DFT results

barium manganese sulfide (Ba<sub>3</sub>Mn<sub>2</sub>S<sub>6</sub>) (space group I4/mmm)
functional: r2SCAN
remark: the magnetic order is undecided
magnetic moment per formula unit: 8.20 μB

niobium nickel germanide (NbNi<sub>47</sub>Ge<sub>16</sub>) (space group I4/mmm)
functional: r2SCAN
magnetic moment per formula unit: 0.00 μB

lanthanum tin oxide (La<sub>4</sub>Sn<sub>2</sub>O) (space group I4/mmm)
functional: r2SCAN
magnetic moment per formula unit: 1.48 μB

Ti<sub>2</sub>Fe<sub>2</sub>In intermetallic (space group P4/mbm)
functional: AM05
remark: another spin order may be lower
magnetic moment per formula unit: 2.51 μB